{"formula": "trigonal Ge2Se3Sn4Te3", "sg": "P3m1", "case": "applied [0001]–[11-20] shear of +6.75%", "xc": "HSEsol", "remark": "doubtful: the gap is so narrow that the bands may be crossed or inverted", "calculated band gap [eV]": 0.10}
{"formula": "trigonal AlScSe3", "sg": "P3m1", "case": "2D sheet, 1-layer-thick film", "xc": "rev-vdW-DF2", "cleavage energy [J/m²]": 0.37}